Calculations on a germanium monovacancy in Ba2GeO4 (dibarium germanate) [P21/c, monoclinic] (in the growth limit that most favours this defect) with r2SCAN with HSE06 band edges (remark: further charges may be stable) yield a midgap formation energy of 2.63 eV.

With r2SCAN with HSE06 band edges, we obtain for a potassium-for-barium substitution in BaSb2O6 (barium metaantimonate) [P-31m, trigonal] (in the growth limit that most favours this defect) (remark: further charges may be stable) a midgap formation energy of 0.62 eV.